Calculated properties

| Formula | Symmetry | Case | Method | Remark | Result | observed |
|---|---|---|---|---|---|---|
| Mo2O5 | Pmmn | - | r2SCAN+U+rVV10 | - | mean on site force constant (Mo) 628 N/m; mean on site force constant (O) 255 N/m | - |
| orthorhombic lithium hexafluoroaluminate | - | - | r2SCAN | - | field gradient Vzz (Al) 0.53 ×10²¹ V/m²; field gradient's asymmetry (Al) 0.24; quadrupole coupling size (Al) 1.87 MHz; highest NQR line (Al) 0.556 MHz | - |
| Ba2Mg5Zn4 | C2/m | - | r2SCAN | - | states at the Fermi level per eV per atom of its element (Ba 5d) 0.99; states at the Fermi level per eV per atom of its element (Zn 3d) 0.005 | - |
| shandite-type Co3In2S2 | - | - | r2SCAN | - | magnetic moment 0.00 μB per atom | - |
| TbBS3 | Pna21 | at 300 K | r2SCAN | - | lattice thermal conductivity within one 100 nm grain (a) 1.5 W/(m K); lattice thermal conductivity within one 100 nm grain (b) 1.2 W/(m K); lattice thermal conductivity within one 100 nm grain (c) 1.6 W/(m K) | - |
| Cu4Sn12Sr | Im-3 | - | r2SCAN | - | permittivity at 633 nm (ε1) -23; permittivity at 633 nm (ε2) 27 | - |
| AsScTi | P4/nmm | - | r2SCAN | the magnetic order is undecided | largest atomic moment 0.41 μB; magnetisation 0.00 T; size of the spin polarisation at Fermi level 0.00 %; lead of parallel spins over the best other order -2 meV per magnetic atom | - |
| wurtzite ZnTe | P63mc | +0.75% uniaxial strain along [11-20] | PET-OMat-S (machine-learned potential) | - | energy relative to the unstrained cell 0.286 meV/atom; uniaxial stress, positive in tension 0.409 GPa | - |
| Ca3CuLi8N12P3Sr3 | P2_1 | gap: HSE06, wavelength: 589, thickness: 500 | r2SCAN with independent particles and HSE06's gap, at long wavelengths | - | long-wave refractive index by independent particles 2.12; long-wave birefringence by independent particles 0.076 | - |
| Cr5S4 | I4/m | lattice parameters set to V5S4 values | r2SCAN+rVV10 | doubtful | magnetic moment 1.11 μB per atom | - |
| CaAgAu | Pnma | - | r2SCAN | - | electrons per atom (filled shells, Ag 4d) 9.9; band centre from the Fermi level (filled shells, Ag 4d) -4.79 eV; electrons per atom (filled shells, Au 5d) 9.8; band centre from the Fermi level (filled shells, Au 5d) -4.75 eV | - |
| Cl4Cu7Na2O14Se4 | P-1 | - | r2SCAN+U | - | magnetic moment 0.10 μB per atom | - |
| Ge3S2Se | P2_1/m | substitutional As impurity at the Ge site (AsGe), 2e position (0.34, 0.25, 0.83), grown under conditions most conducive to this defect | r2SCAN+rVV10 with HSE06 band edges | further charges may be stable | formation energy with Fermi level at valence band top (charge +1) 0.46 eV; formation energy with Fermi level at valence band top (charge 0) 1.10 eV; formation energy with Fermi level at valence band top (charge -1) 1.69 eV | - |
| FePd4 | I4/m | - | r2SCAN with spin–orbit coupling | - | orbital moments (spins along a, Pd) 0.031 μB | - |
| GaPtZn2 | P6_3/mmc | - | r2SCAN+rVV10 | - | shear modulus 49 GPa; Young's modulus 132 GPa | - |
| ordered CdS0.4Se0.6 | R-3m | - | LDA | - | formation energy -0.50 eV per atom | - |
| hexagonal lanthanum chloride | - | - | r2SCAN+rVV10 | - | gap slope with pressure 83.5 meV/GPa; calculated gap slope with log volume -3.06 eV; calculated least direct gap slope with log volume -1.57 eV; hydrostatic bulk modulus 36.6 GPa | bulk modulus = 30.1 GPa |
| C2/m Hf2Te(001)/I4/mmm HfH2(101) junction | - | - | r2SCAN+rVV10 | - | work of separation 1.33 J/m²; shortest distance across 2.08 Å; contact potential -0.350 eV | - |
| C15H18N2 | P-1 | - | r2SCAN+rVV10 | - | distance to the next valence band 0.09 eV | - |
| PtRe2Se2Te4 | P-6m2 | - | r2SCAN+rVV10 | - | density of states within about 0.2 eV of the Fermi level 0.592 states/eV per atom; spin polarisation near the Fermi level 22.39 %; largest spin moment on one atom 0.896 μB | - |
| Ag3BiTe3 | R-3 | - | r2SCAN+rVV10 | - | isochoric specific heat at 298 K 0.188 J/(g K) | - |
| β-sodium gallate | - | Na on the Ga site (NaGa) | DD-RSH-CAM | - | transition level above valence band (-1/-2) 4.61 eV; transition level below conduction band (-1/-2) 2.35 eV | - |
| BaLi2O4Ti | I-42m | - | LDA | doubtful: it includes the strain energy of another functional's geometry | formation energy -2.93 eV per atom | - |
| GeTe4Zr | Cmc2_1 | - | r2SCAN+rVV10 | - | energy above hull 0.0 meV/atom; cohesive energy 3.94 eV/atom; density 6.23 g/cm³; formation energy with spin-orbit coupling -0.595 eV/atom | - |